First-principles data

[DFT (r2SCAN)] Ba₂Zn₂Ga₃ (C2/m, No. 12): volume of the unit cell = 374.9 Å³, number of atoms in the cell = 14, volume per atom = 26.78 Å³
[PBE+U] CsRb₂CrO₃ (P2₁3, No. 198): unit cell volume = 714.6 Å³, number of formula units Z = 4
[DFT-PBEsol] Ag₃POTe₃ (Cm, No. 8): unit cell volume = 415.8 Å³, number of atoms in the cell = 16, volume per atom = 25.99 Å³
[DFT-PBEsol] RhSiP (F4̄3m, No. 216): unit cell volume (Z = 4) = 179.3 Å³
[DFT-PBEsol] WRu₃IrSi₅ (P4mm, No. 99): unit-cell volume (Z = 1) = 128.1 Å³, volume per atom = 12.81 Å³
[r2SCAN+U] CeMn2Ge4O12 (P4/nbm): volume of the conventional unit cell = 479.2 Å³, number of formula units Z = 2
[PET-OMat-S (machine-learned potential)] YAgCuGa (F4̄3m, No. 216): unit cell volume = 293.9 Å³, number of atoms in the cell = 16
[HSEsol] Mg₆Cd₂InSe₉ (P1, No. 1): cell volume V = 965.2 Å³, number of atoms in the cell = 36
[DFT (r2SCAN)] YZnAl (Imma, No. 74): cell volume = 233.8 Å³, number of formula units Z = 4
[DFT (r2SCAN)] MgLa₂Y (C2/m, No. 12): cell volume (16 atoms) = 527.6 Å³
[MS-PBEl] dimolybdenum boride (P3̄1m, No. 162): cell volume V (Z = 3) = 117.3 Å³
[r2SCAN+U] hexagonal FeInO3 (P63/mmc): cell volume = 118.2 Å³, number of formula units Z = 2, volume per atom = 11.82 Å³
[DFT (r2SCAN)] MAX-phase Ti₂CGe: cell volume = 106.4 Å³, number of formula units Z = 2, volume per atom = 13.29 Å³
[hybrid DFT (HSE06)] Sc2Y2GaN5 (R-3m): cell volume V (hexagonal axes, Z = 3) = 364.8 Å³
[DFT-PBE] Ag2CS3 (Cmc21): volume of the unit cell = 490.2 Å³, number of formula units Z = 4
[DFT (r2SCAN)] ordered Cd₀.₅Zn₀.₅S (P3m1, No. 156): unit cell volume = 179.2 Å³, number of atoms in the cell = 8
[DFT (r2SCAN)] Nb₃WMo (C2/m, No. 12): volume of the conventional unit cell = 339.8 Å³, number of formula units Z = 4
[DFT-PBEsol] CoSi (C2/m): unit cell volume (16 atoms) = 184.0 Å³
[r2SCAN+U] Pb₂TiVO₆ (Ima2, No. 46): volume of the unit cell (Z = 4) = 539.2 Å³
[PET-OMat-S (machine-learned potential)] LaSi₂NbO₈ (I4̄m2, No. 119): unit cell volume = 292.7 Å³, number of atoms in the cell = 24, volume per atom = 12.20 Å³
[r2SCAN+SOC] LaGe₅ (Immm, No. 71): volume of the conventional unit cell (12 atoms) = 254.1 Å³
[SevenNet-0 (machine-learned potential)] Rb₅CuSb₂ (R3̄m, No. 166): volume of the unit cell (hexagonal axes, Z = 3) = 954.1 Å³, volume per atom = 39.76 Å³
[DFT (r2SCAN)] Ru₂WSi (I4/mmm, No. 139): unit cell volume = 111.2 Å³, number of atoms in the cell = 8
[DFT-PBEsol] Mg2Hg3Se5 (Imm2): unit cell volume = 556.1 Å³, number of formula units Z = 2, volume per atom = 27.81 Å³